DFT results

Crystal; Space group; Theory; Unit cell volume (hexagonal axes, 9 atoms) [Å³]
MnI2; R-3m; r2SCAN+rVV10; 301.0